Computed values

Q: What does r²SCAN give for Pt3FeV (C2/c)?
A: The states at Fermi level with spin-orbit coupling is 0.71 per eV per atom and the cohesive energy with spin-orbit coupling is 5.39 eV/atom.

Q: What does r²SCAN give for Pd2Pa3Si4 (C2/m)?
A: The states at Fermi level with spin-orbit coupling is 0.94 per eV per atom.

Q: What does r²SCAN give for Zn3AuRh2Zr3 (P-62m)?
A: The states at Fermi level with spin-orbit coupling is 0.62 per eV per atom.

Q: What does r²SCAN give for Au4PdMg3 (P4/mmm)?
A: The states at Fermi level with spin-orbit coupling is 0.30 per eV per atom.

Q: What does r²SCAN give for AuNi4Y2As3 (P-4m2)?
A: The states at Fermi level with spin-orbit coupling is 0.55 per eV per atom.

Task: estimate the r²SCAN result for Ir2Ti3Si3 (Cmcm).
Answer: states at Fermi level with spin-orbit coupling 0.60 per eV per atom and cohesive energy with spin-orbit coupling 6.00 eV/atom

Task: estimate the r2SCAN+rVV10 result for Y6Bi2TeSe3 (C2/m).
Answer: states at Fermi level with spin-orbit coupling 0.37 per eV per atom

Q: What does r2SCAN+rVV10 give for Ca2PaPuAs4 (P2/m)?
A: The states at Fermi level with spin-orbit coupling is 0.10 per eV per atom.

Q: What does r²SCAN give for Ti2CTe (R3m)?
A: The states at Fermi level with spin-orbit coupling is 0.23 per eV per atom.

Task: estimate the r²SCAN result for Pt3La2Ca2 (R-3m).
Answer: states at Fermi level with spin-orbit coupling 0.69 per eV per atom and cohesive energy with spin-orbit coupling 4.86 eV/atom

Q: What does r²SCAN give for Y6C2Te3S (C2/m)?
A: The states at Fermi level with spin-orbit coupling is 0.34 per eV per atom.

Task: estimate the r2SCAN+rVV10 result for GeNbTe (P4/nmm).
Answer: states at Fermi level with spin-orbit coupling 0.48 per eV per atom

Task: estimate the r²SCAN result for BiAgPd2 (Fm-3m).
Answer: states at Fermi level with spin-orbit coupling 0.36 per eV per atom

Q: What does r²SCAN give for Ir5Mo3 (Amm2)?
A: The states at Fermi level with spin-orbit coupling is 0.59 per eV per atom.

Task: estimate the r²SCAN result for Ag2Pt7Sr3 (R-3m).
Answer: states at Fermi level with spin-orbit coupling 0.52 per eV per atom

Q: What does r²SCAN give for RhTa2Zr (P4mm)?
A: The states at Fermi level with spin-orbit coupling is 0.56 per eV per atom and the cohesive energy with spin-orbit coupling is 6.80 eV/atom.

Q: What does r²SCAN give for Pd9La2Sb3 (Cmcm)?
A: The states at Fermi level with spin-orbit coupling is 0.45 per eV per atom.

Task: estimate the r²SCAN result for Au6PdTi (C2/m).
Answer: states at Fermi level with spin-orbit coupling 0.55 per eV per atom

Q: What does r²SCAN give for IrNi2Ti (P4/mmm)?
A: The states at Fermi level with spin-orbit coupling is 0.54 per eV per atom and the cohesive energy with spin-orbit coupling is 5.63 eV/atom.

Q: What does r²SCAN give for Mo2WTa2Ti4 (P-1)?
A: The states at Fermi level with spin-orbit coupling is 0.94 per eV per atom.

Task: estimate the r²SCAN result for AlCdAu2Li4 (P-4m2).
Answer: states at Fermi level with spin-orbit coupling 0.30 per eV per atom

Q: What does r²SCAN give for AlGa3Pt4Ca2 (P-4m2)?
A: The states at Fermi level with spin-orbit coupling is 0.40 per eV per atom.

Task: estimate the r²SCAN result for V2Ta2TiB6 (Cmmm).
Answer: states at Fermi level with spin-orbit coupling 0.24 per eV per atom and cohesive energy with spin-orbit coupling 6.93 eV/atom

Q: What does r²SCAN give for ordered Zr0.5Ti0.5Au3 (C2/m)?
A: The states at Fermi level with spin-orbit coupling is 0.48 per eV per atom.

Q: What does r²SCAN give for ZnAu2Y2 (P4/mbm)?
A: The states at Fermi level with spin-orbit coupling is 0.78 per eV per atom.

Task: estimate the r2SCAN+rVV10 result for La6RhSb2 (P-62m).
Answer: states at Fermi level with spin-orbit coupling 0.90 per eV per atom

Task: estimate the r²SCAN result for Ta3SnSe6 (P63/mcm).
Answer: states at Fermi level with spin-orbit coupling 0.30 per eV per atom

Q: What does r2SCAN+rVV10 give for monoclinic 1T'-WTe2?
A: The states at Fermi level with spin-orbit coupling is 0.13 per eV per atom.

Task: estimate the r2SCAN+U result for MoTa2Sr3O9 (P-3m1).
Answer: states at Fermi level with spin-orbit coupling 0.13 per eV per atom

Q: What does r²SCAN give for Au2AgPtPd4 (P4/mmm)?
A: The states at Fermi level with spin-orbit coupling is 1.00 per eV per atom.

Task: estimate the r²SCAN result for MoWCe2N6 (P21/c).
Answer: states at Fermi level with spin-orbit coupling 0.60 per eV per atom

Task: estimate the r2SCAN+rVV10 result for PaCeTe4 (Imm2).
Answer: states at Fermi level with spin-orbit coupling 0.26 per eV per atom